DFT results

MACE-MPA-0 (machine-learned potential) predicts that Y7Pd2Se2 (space group Imm2) has a volume of the conventional unit cell of 566.8 Å³ and a number of formula units Z of 2.